Calculated properties

[HISS] V2WMoSi4 (Pmm2) (remark: doubtful: it relaxed to a cell whose proportions differ from the given one's by over 8%): calculated band gap = 0.00 eV
[hybrid DFT (HSE06)] (010)-oriented InCdBr3 surface (Pnma), 8.1 Å thin film: calculated band gap = 3.81 eV